First-principles data

Formula & Space group & Theory & Result \\
\hline
tetragonal Ga$_{5}$In$_{3}$ & P4/mmm, No. 123 & r²SCAN & energy above hull 107 meV/atom; cohesive energy 2.57 eV/atom; states at Fermi level 0.42 per eV per atom; unenhanced Sommerfeld coefficient 8.00 mJ/(mol K²); density 6.82 g/cm³ \\
tetragonal GaNi$_{9}$Co$_{2}$ & P4/mmm, No. 123 & r²SCAN & energy above hull 18 meV/atom; cohesive energy 4.60 eV/atom; states at Fermi level 0.73 per eV per atom; unenhanced Sommerfeld coefficient 20.8 mJ/(mol K²); density 9.19 g/cm³ \\
monoclinic AuNiNb & C2/m, No. 12 & r²SCAN & energy above hull 45 meV/atom; cohesive energy 5.01 eV/atom; states at Fermi level 0.56 per eV per atom; unenhanced Sommerfeld coefficient 3.96 mJ/(mol K²); density 12.81 g/cm³; formation energy with spin-orbit coupling -0.199 eV/atom \\
Y6Ge3TeSe2 & C2/m & r2SCAN+rVV10 & energy above hull 24 meV/atom; cohesive energy 5.41 eV/atom; states at Fermi level 0.12 per eV per atom; unenhanced Sommerfeld coefficient 3.5 mJ/(mol K²); density 5.58 g/cm³; formation energy with spin-orbit coupling -1.560 eV/atom \\
orthorhombic PdRhLa$_{2}$ & Amm2, No. 38 & r²SCAN & energy above hull 15 meV/atom; cohesive energy 5.17 eV/atom; states at Fermi level 0.58 per eV per atom; unenhanced Sommerfeld coefficient 5.44 mJ/(mol K²); density 8.24 g/cm³ \\
monoclinic In$_{5}$Fe$_{2}$Sc$_{4}$ & P2/m, No. 10 & r²SCAN & energy above hull 90 meV/atom; cohesive energy 3.74 eV/atom; states at Fermi level 0.63 per eV per atom; unenhanced Sommerfeld coefficient 16.3 mJ/(mol K²); density 6.28 g/cm³ \\
hexagonal GaPd$_{2}$Ca & P6$_{3}$/mmc, No. 194 & r²SCAN & energy above hull 53 meV/atom; cohesive energy 4.04 eV/atom; states at Fermi level 0.39 per eV per atom; unenhanced Sommerfeld coefficient 3.68 mJ/(mol K²); density 6.94 g/cm³ \\
NiPdSi & P-62m & r²SCAN & energy above hull 41 meV/atom; cohesive energy 5.08 eV/atom; states at Fermi level 0.23 per eV per atom; unenhanced Sommerfeld coefficient 1.65 mJ/(mol K²); density 8.60 g/cm³ \\
hexagonal Zn$_{3}$AgLa & P6$_{3}$/mmc, No. 194 & r²SCAN & energy above hull 93 meV/atom; cohesive energy 2.49 eV/atom; states at Fermi level 0.54 per eV per atom; unenhanced Sommerfeld coefficient 6.40 mJ/(mol K²); density 7.26 g/cm³ \\
orthorhombic MoTa$_{7}$ & Cmmm, No. 65 & r²SCAN & energy above hull 17 meV/atom; cohesive energy 7.72 eV/atom; states at Fermi level 1.10 per eV per atom; unenhanced Sommerfeld coefficient 20.80 mJ/(mol K²); density 15.97 g/cm³; formation energy with spin-orbit coupling -0.053 eV/atom \\
monoclinic Ir$_{3}$Bi$_{7}$O$_{18}$ & Cm, No. 8 & r²SCAN & energy above hull 15 meV/atom; cohesive energy 4.29 eV/atom; states at Fermi level 0.16 per eV per atom; unenhanced Sommerfeld coefficient 10.6 mJ/(mol K²); density 9.90 g/cm³; formation energy with spin-orbit coupling -1.022 eV/atom \\
Sc5Ge3 & P63/mcm & r²SCAN & energy above hull 0.0 meV/atom; cohesive energy 4.89 eV/atom; states at Fermi level 0.55 per eV per atom; unenhanced Sommerfeld coefficient 10.32 mJ/(mol K²); density 4.57 g/cm³ \\
monoclinic NbMn$_{2}$S$_{6}$ & C2/m, No. 12 & r2SCAN+rVV10 & energy above hull 58 meV/atom; cohesive energy 4.47 eV/atom; states at Fermi level 0.30 per eV per atom; unenhanced Sommerfeld coefficient 6.39 mJ/(mol K²); density 3.86 g/cm³ \\
monoclinic Zn$_{3}$PdSr$_{3}$ & C2/m, No. 12 & r²SCAN & energy above hull 13 meV/atom; cohesive energy 2.34 eV/atom; states at Fermi level 0.61 per eV per atom; unenhanced Sommerfeld coefficient 10.01 mJ/(mol K²); density 4.88 g/cm³ \\
Ni6ZnSn & P-6m2 & r²SCAN & energy above hull 33 meV/atom; states at Fermi level 0.68 per eV per atom; unenhanced Sommerfeld coefficient 12.80 mJ/(mol K²); density 9.38 g/cm³; formation energy with spin-orbit coupling -0.097 eV/atom \\
orthorhombic FeCoCs$_{2}$S$_{4}$ & Fddd, No. 70 & r2SCAN+rVV10 & energy above hull 13 meV/atom; cohesive energy 3.95 eV/atom; states at Fermi level 0.33 per eV per atom; unenhanced Sommerfeld coefficient 6.16 mJ/(mol K²); density 3.73 g/cm³ \\
Mg8Pt2Sn & C2/m & r²SCAN & energy above hull 40 meV/atom; cohesive energy 3.05 eV/atom; states at Fermi level 0.32 per eV per atom; unenhanced Sommerfeld coefficient 8.4 mJ/(mol K²); density 5.30 g/cm³; formation energy with spin-orbit coupling -0.469 eV/atom \\
Ti2TaV2B6 & Cmmm & r²SCAN & energy above hull 57 meV/atom; cohesive energy 6.72 eV/atom; states at Fermi level 0.23 per eV per atom; unenhanced Sommerfeld coefficient 6.1 mJ/(mol K²); density 7.01 g/cm³; formation energy with spin-orbit coupling -0.917 eV/atom \\
tetragonal Al$_{2}$CuIr$_{2}$NiTi$_{2}$ & P-4m2, No. 115 & r²SCAN & energy above hull 0.0 meV/atom; cohesive energy 5.72 eV/atom; states at Fermi level 0.40 per eV per atom; unenhanced Sommerfeld coefficient 7.60 mJ/(mol K²); density 9.92 g/cm³; formation energy with spin-orbit coupling -0.790 eV/atom \\
orthorhombic InNi$_{2}$Mg$_{2}$ & Immm, No. 71 & r²SCAN & energy above hull 39 meV/atom; cohesive energy 3.18 eV/atom; states at Fermi level 0.43 per eV per atom; unenhanced Sommerfeld coefficient 5.05 mJ/(mol K²); density 5.69 g/cm³ \\
orthorhombic MgCaGe$_{2}$ & Pnma, No. 62 & r²SCAN & energy above hull 72 meV/atom; cohesive energy 3.35 eV/atom; states at Fermi level 0.46 per eV per atom; unenhanced Sommerfeld coefficient 4.28 mJ/(mol K²); density 3.92 g/cm³ \\
orthorhombic In$_{4}$CuPtSr$_{2}$ & Amm2, No. 38 & r²SCAN & energy above hull 44 meV/atom; cohesive energy 3.43 eV/atom; states at Fermi level 0.40 per eV per atom; unenhanced Sommerfeld coefficient 7.52 mJ/(mol K²); density 7.55 g/cm³; formation energy with spin-orbit coupling -0.583 eV/atom \\
monoclinic Cu$_{3}$SrSb$_{2}$ & C2/m, No. 12 & r²SCAN & energy above hull 37 meV/atom; cohesive energy 3.48 eV/atom; states at Fermi level 0.24 per eV per atom; unenhanced Sommerfeld coefficient 3.42 mJ/(mol K²); density 6.83 g/cm³; formation energy with spin-orbit coupling -0.381 eV/atom \\
La2AlSn8 & P4/mmm & r²SCAN & energy above hull 100 meV/atom; cohesive energy 3.72 eV/atom; states at Fermi level 0.52 per eV per atom; unenhanced Sommerfeld coefficient 13.5 mJ/(mol K²); density 6.92 g/cm³; formation energy with spin-orbit coupling -0.308 eV/atom \\